DFT results

With r²SCAN, we obtain for orthorhombic SnP<sub>2</sub>N<sub>4</sub> (space group #35) (600 K) a frequency below which heat is carried in 100 nm grains (50%) of 64 cm-1 and a frequency below which heat is carried in 100 nm grains (90%) of 370 cm-1.